Formula & Functional & Calculated change in band gap per unit volumetric strain [eV] & Calculated volume deformation potential of the minimum direct band gap [eV] \\
\hline
brannerite-type V2ZnO6 & r²SCAN & 3.29 & 2.99 \\